{"compound": "CsPbP", "space_group": "R3m", "method": "PET-OMAD-S (machine-learned potential)", "volume of the conventional unit cell (hexagonal axes, Z = 3) [Å³]": 308.6}
{"compound": "PtGeSe", "space_group": "Pmn21", "method": "r2SCAN+rVV10", "cell volume V (6 atoms) [Å³]": 113.9, "volume per atom [Å³]": 18.98}